Simulation summary

Task: estimate the PET-OMat-S+D3(BJ) (machine-learned potential) result for In3Ga5Se5S3 (space group No. 156) ((0001)-plane biaxial strain: -1.5%).
Answer: E_strain 3.580 meV per atom and average in-plane stress (tensile positive) -1.566 GPa

Q: What does DFT (r2SCAN) give for Ti2Zn5Si (space group No. 55)?
A: The resistivity–mean free path product along the worst axis is 22.4 ×10⁻¹⁶ Ω m².

Task: estimate the DFT (r2SCAN) result for the Ba2InRuO6 (10-10) surface (space group No. 164) (BaO (out of Ba2InRuO) termination above 2 O, BaInRu (out of Ba2InRuO) and O).
Answer: surface energy σ 1.10 J m⁻²

Task: estimate the r²SCAN+rVV10 result for P4/mmm SrNb4O6(001) on Fddd TiSi2(010).
Answer: separation work 1.28 J m⁻², minimum interfacial distance 1.78 Å and ΔΦ (film relative to the substrate) -2.56 eV

Q: What does DFT (r2SCAN) give for Ca3AlP3 (space group No. 14)?
A: The 3p orbital population per Al atom (occupied states) is 2.0, the 3p orbital population per P atom (occupied states) is 4.7 and the occupied P 3p band center relative to the valence band maximum is -1.60 eV.

Task: estimate the r²SCAN+rVV10 result for Rb3BrClF (space group No. 11).
Answer: hole mass along the b-axis 3.1 m₀, hole effective mass along a direction 13° from [101] 28 m₀ and hole effective mass along a direction 8° from [10−1] 46 m₀

Task: estimate the DFT (r2SCAN) result for a Sc(Zr)-Ti(Zr) pair in m-ZrO2.
Answer: relative energy of the most stable configuration found at 4.56 Å separation (q = -1, closest pair set to zero) 0.08 eV

Q: What does TPSS give for B19 TiAu (space group Pmma) (-1% biaxial strain in the (100) plane)?
A: The net magnetization is 0.48 μ_B/atom.

Task: estimate the r²SCAN with HSE06 band edges result for an Al(Ti) center in karrooite (MgTi2O5) (space group No. 63) (at the chemical potential limit most favorable to the defect).
Answer: formation energy E_f of the defect with charge +2 for a Fermi level at the top of the valence band -0.02 eV, formation energy E_f of the defect with charge +1 for a Fermi level at the top of the valence band 0.73 eV, formation energy E_f of the defect with charge 0 for a Fermi level at the top of the valence band 2.12 eV and formation energy E_f of the defect with charge -1 for a Fermi level at the top of the valence band 3.10 eV

Task: estimate the DFT (r2SCAN) result for HfTaNb2 (space group No. 225).
Answer: Fermi-level DOS including spin-orbit effects 1.65 per eV per atom and atomisation energy per atom including spin-orbit effects 6.48 eV/atom

Q: What does r²SCAN+rVV10 give for the Ni4Pd (31-3) surface (space group No. 8)?
A: The surface energy σ is 2.19 J m⁻².

Task: estimate the r²SCAN+rVV10 shifted to the HSE06 gap result for TcH6F12 (space group R-3).
Answer: computed absorption edge offset above Eg 0.02 eV, threshold energy for direct absorption of 10 per micrometer 4.81 eV, direct contribution to the absorption coefficient at 589 nm 2.9 per μm and limiting efficiency of a 0.5-micrometre-thick solar cell based on the direct absorption spectrum 2.6 %

Q: What does r²SCAN+U shifted to the HSE06 gap give for CsMnInF6 (space group No. 74)?
A: The threshold energy for direct absorption of 1 per micrometer is 4.13 eV, the computed absorption edge offset above Eg is 0.62 eV, the threshold energy for direct absorption of 10 per micrometer is 7.79 eV, the direct contribution to the absorption coefficient at 589 nm is 0.00 per μm and the limiting efficiency of a 0.5-micrometre-thick solar cell based on the direct absorption spectrum is 0.1 %.

Q: What does rVV10 give for Bi substituting for Te (next to 1 In and 2 Sc) in ScInTe3 (space group Cc) (1 in 18)?
A: The ΔE_sub is 1.57 eV.

Q: What does DFT (r2SCAN) give for Co5O8 (space group No. 216)?
A: The computed band-gap energy is 0.00 eV.

Task: estimate the r²SCAN+SOC result for conduction-band electrons in Ca2MgWO6 (space group No. 14).
Answer: 900 K Seebeck coefficient when doped to 1e+18 carriers per cubic centimeter -804 uV/K, 900 K Seebeck coefficient when doped to 1e+19 carriers per cubic centimeter -606 uV/K, 900 K Seebeck coefficient when doped to 1e+20 carriers per cubic centimeter -408 uV/K and 900 K Seebeck coefficient when doped to 1e+21 carriers per cubic centimeter -217 uV/K

Q: What does DFT (r2SCAN) give for Pt2Cu2ZnGa2 (space group No. 12)?
A: The spectral width of the indefinite-permittivity range is 0.00 eV and the mean imaginary part of the interband dielectric function from 800 to 2500 nm is 35.

Q: What does DFT (r2SCAN) give for the (100) surface of cubic SrZrO3 (space group Pm-3m) (ending in ZrO2 over SrO, from the bulk band edges)?
A: The surface ionization potential is 4.96 eV.

Task: estimate the hybrid DFT (HSE06) result for AgNiCl4 (space group No. 10).
Answer: size of the largest magnetic moment inside any nickel atomic sphere 1.69 μB, size of the largest magnetic moment inside any silver atomic sphere 0.42 μB and size of the largest magnetic moment inside any chlorine atomic sphere 0.28 μB

Q: What does r²SCAN+rVV10 and r²SCAN give for BaTbAgTe3 (space group No. 63)?
A: The band center of the strongest IR absorption is 101 cm-1, the integrated molar absorption coefficient of the strongest IR band is 312 km/mol, the total infrared intensity is 939 km/mol and the frequency of the highest polar LO mode is 157 cm-1.

Task: estimate the hybrid DFT (HSE06) result for Bi2MnBr8 (space group No. 12).
Answer: computed band-gap energy 3.00 eV

Q: What does DFT (r2SCAN) give for Ti2CuIn (space group No. 123)?
A: The E_f is -0.17 eV/atom.

Q: What does r²SCAN+SOC give for Ta2Mn3Si (space group No. 194)?
A: The orbital contribution to the Ta magnetic moment with spins oriented along the a axis is -0.009 μB.

Q: What does DFT (r2SCAN) give for Pu2H2TeSe (space group No. 164)?
A: The magnetic moment at the Pu site is 4.35 μB, the magnetic moment at the Te site is -0.10 μB and the magnetic moment at the Se site is -0.08 μB.